(001) perovskite EuMnO3 surface
functional: DFT (r2SCAN)
work function: 4.9 eV

rhombohedral perovskite PrAlO3
functional: DFT (r2SCAN)
rms atomic displacement of praseodymium per Cartesian direction at 298 K: 0.063 angstrom
rms atomic displacement of aluminum per Cartesian direction at 298 K: 0.055 angstrom
rms atomic displacement of oxygen per Cartesian direction at 298 K: 0.073 angstrom

Zr2SnN (space group P63/mmc), 119Sn Mössbauer spectrum
functional: DFT (r2SCAN)
Sn Mössbauer shift δ (w.r.t. CaSnO3 or SnO2): 2.01 mm/s
quadrupole splitting (QS) at the Sn site: 2.26 mm/s
principal EFG component V_zz at the Sn site: -27.3 ×10²¹ V/m²
quadrupole asymmetry parameter for tin: 0.00

SrLaCuS3 (space group Cmcm, No. 63), -1.6% [010] uniaxial strain
functional: PET-OMAD-S (machine-learned potential)
volume: 23 Å³/atom

MgHgSn2P4 (space group I-4, No. 82), hole trapped by its own lattice distortion
functional: r2SCAN+rVV10
remark: no self-trapped carrier was found
self-trapping energy: 0.00 eV

OsSbSe (space group P21/c, No. 14)
functional: DFT (r2SCAN)
E_f: -0.2 eV/atom

ordered Na1.75Li0.25Te (space group P-43m, No. 215)
functional: EV93
CBM effective mass: 0.26 m_e

ZnIn2Te4 (space group P-42m, No. 111)
functional: r2SCAN + spin-orbit coupling
remark: The undoped crystal's own electrons and holes change the coefficient by 10 μV/K or more up to 10¹⁸ per cm³ at 900 K, and the second set's often at heavier doping and lower temperature too. Those values hang on the gap, and on giving electrons and holes the same relaxation time. r2SCAN usually makes a gap too narrow. HSE06 gives these bands a gap of 1.23 eV
intrinsic electrical conductivity in the a direction divided by the relaxation time at 600 K: 0.00044 ×10¹⁸ per Ω m s
intrinsic electrical conductivity in the a direction divided by the relaxation time at 900 K: 0.020 ×10¹⁸ per Ω m s
intrinsic c-axis conductivity normalised by the relaxation time τ at 600 K: 0.00048 ×10¹⁸ per Ω m s
intrinsic c-axis conductivity normalised by the relaxation time τ at 900 K: 0.021 ×10¹⁸ per Ω m s

SnPt3S3Se5 (space group Pm, No. 6), (001) in-plane biaxial strain of -1%
functional: rev-vdW-DF2
remark: doubtful: the gap is so narrow that the bands may be crossed or inverted
calculated minimum vertical band gap: 0.551 eV

TaVCrRu (space group F-43m, No. 216)
functional: DFT (r2SCAN)
colour parameter L*: 83
a* coordinate in CIELAB color space: 1
CIELAB b* (+ yellow, − blue): 0.00
colour coordinate C* (CIELAB): 1

C34H42Si4 (space group P-1, No. 2)
functional: hybrid DFT (HSE06)
calculated min. direct gap: 1.85 eV
calculated band gap with SOC: 1.75 eV

germanium/In0.3125Al0.6875As0.9375P0.0625 on a (110) GaAs substrate
functional: HSE06 + spin-orbit coupling
valence band offset of Ge with respect to In0.3125Al0.6875As0.9375P0.0625: 0.862 eV
calculated bandgap of Ge: 0.711 eV
calculated bandgap of In0.3125Al0.6875As0.9375P0.0625: 1.60 eV